Computed values

compound & theory & threshold energy hν for an absorption coefficient of 5 per μm (insulator, DMFT) [eV] & α(633 nm) from DMFT [per μm] & reflectivity at 633 nm (DMFT) [%] & PM-state gap in the DMFT optical-response calculation [eV] & DMFT solar absorptance of a 200 nm film [%] \\
\hline
rhombohedral BiFeO$_{3}$ & PBEsol+DMFT at 600 K with no U on the anions & 2.6 & 0.4 & 21 & 1.7 & 19.1 \\